DFT results

Compound & Space group & System & Method & Remark & Result \\
\hline
IrNi2CuAl4 & Pmm2, #25 & Cu_{Ir}^0 (next to 8 Al, 3 Cu and 3 Ir), relative to the pure elements, supercell of 32 atoms & r2SCAN+rVV10 & - & defect formation enthalpy ΔHf 1.44 eV \\
BSi2As & I-42d, #122 & - & HSE06 hybrid DFT & - & calculated minimum direct band gap 0.644 eV \\
KHIBr & Pm, #6 & - & r2SCAN+rVV10 & - & heat of formation -0.94 eV atom⁻¹ \\
SrMo2(PO4)3 & P-1, #2 & - & r2SCAN+U & - & bulk modulus B 56 GPa \\
SrCo(CO3)2 & P-1 & (011) surface, ending in O over O and C & r2SCAN+U & - & γ_surf 0.47 J m⁻² \\
ScNb2Mn3 & P4/mmm & - & r2SCAN meta-GGA & - & bulk modulus B 86 GPa \\
CdBi2 & I4/mmm & - & r2SCAN+rVV10 & - & NN Cd–Bi separation 2.95 Å \\
BaCaMgSbP & Cmc2_1, #36 & CB electrons & r2SCAN with spin–orbit coupling & The undoped crystal's own electrons and holes change the coefficient by 10 μV/K or more up to 10¹⁸ per cm³ at 900 K, and the second set's often at heavier doping and lower temperature too. Those values hang on the gap, and on giving electrons and holes the same relaxation time. r2SCAN usually makes a gap too narrow. HSE06 gives these bands a gap of 1.19 eV & Seebeck coefficient at 300 K and a carrier concentration of 1e+18 cm⁻³ -405 uV/K; Seebeck coefficient at 300 K and a carrier concentration of 1e+19 cm⁻³ -214 uV/K; Seebeck coefficient at 300 K and a carrier concentration of 1e+20 cm⁻³ -71 uV/K; Seebeck coefficient at 300 K and a carrier concentration of 1e+21 cm⁻³ -19 uV/K \\